Calculated properties

formula	symmetry	case	theory	work function [eV]
SrPt5	P6/mmm	(10-10) surface, ending in half a plane of SrPt over Pt	r²SCAN	3.25